Calculated properties

TaTiCo (space group Ima2, no. 46) / EAM (force field) / volume of the unit cell: 187.2 Å³ / number of formula units Z: 4
indium monoselenide (InSe) (space group Pnnm, no. 58) / SevenNet-l3i5 (machine-learned potential) / volume of the unit cell (8 atoms): 231.9 Å³ / volume per atom: 28.99 Å³
TaNbGe2As6 (space group C2/m, no. 12) / r2SCAN+rVV10 / volume of the unit cell: 3216 Å³ / number of atoms in the cell: 160
MnRh2Se4 (space group C2/m, no. 12) / DFT-PBEsol / volume of the unit cell (14 atoms): 258.4 Å³
ZrSiO (space group P4/nmm, no. 129) / DFT-PBEsol / volume of the unit cell (Z = 2): 78.09 Å³
Nb6RhPd (space group I4/mmm, no. 139) / DFT-r2SCAN / volume of the unit cell (16 atoms): 273.8 Å³
V4Ag5 (space group I4/mmm, no. 139) / PET-MAD-S 1.6 (machine-learned potential) / volume of the unit cell (18 atoms): 284.7 Å³
Y4Au4SiGe3 (space group Cm, no. 8) / MACE-MPA-0 (machine-learned potential) / volume of the unit cell (24 atoms): 504.1 Å³
VWPt14 (space group P4/mmm, no. 123) / DFT-r2SCAN / volume of the unit cell (Z = 1): 242.4 Å³
SrCaAu2P2 (space group Imm2) / SOGGA / volume of the unit cell: 507.3 Å³ / number of formula units Z: 4
Hf2MnPt9 (space group P4/mmm) / DFT-PBEsol / volume of the unit cell (12 atoms): 185.1 Å³
wurtzite MgTe (space group P63mc) / DFT-r2SCAN / volume of the unit cell (Z = 2): 134.9 Å³ / volume per atom: 33.73 Å³
NaGaS2 (space group C2/c, no. 15) / DFT-r2SCAN / volume of the unit cell (64 atoms): 1391 Å³ / volume per atom: 21.74 Å³
Ba2SrAu (space group P4/mmm, no. 123) / AM05 / volume of the unit cell: 172.3 Å³ / number of formula units Z: 1
Ag2SnSbSe4 (space group P2/m, no. 10) / PET-OMat-S (machine-learned potential) / volume of the unit cell (8 atoms): 191.4 Å³
dicobalt boride (Co2B) (space group I4/mcm, no. 140) / vdW-DF-cx / volume of the unit cell (Z = 4): 101.8 Å³ / volume per atom: 8.480 Å³
MgCdGa4O8 (space group F-43m, no. 216) / DFT (LDA) / volume of the unit cell: 604.8 Å³ / number of formula units Z: 4
K3B6O10Br (space group R3m, no. 160) / DFT-r2SCAN / volume of the unit cell (hexagonal axes): 784.8 Å³ / number of atoms in the cell: 60 / volume per atom: 13.08 Å³
YSc4Al2N7 (space group Cm, no. 8) / DFT-r2SCAN (remark: doubtful: this method may have relaxed the cell to another structure than the given one) / volume of the unit cell (Z = 2): 317.4 Å³
terbium dihydride (TbH2) (space group Fm-3m, no. 225) / DFT-PBEsol (remark: not the ground state) / volume of the unit cell: 139.0 Å³ / number of atoms in the cell: 12
TlAcSe2 (space group Amm2, no. 38) / HSEsol / volume of the unit cell: 225.0 Å³ / number of atoms in the cell: 8
MgNbGa2 (space group P4/mmm, no. 123) / LAK / volume of the unit cell: 68.01 Å³ / number of atoms in the cell: 4
MgScHf (space group I4mm) / MS0 / volume of the unit cell: 137.4 Å³ / number of formula units Z: 2 / volume per atom: 22.90 Å³
TaNiCu2 (space group Pmmn, no. 59) / DFT-PBEsol / volume of the unit cell (8 atoms): 100.7 Å³ / volume per atom: 12.59 Å³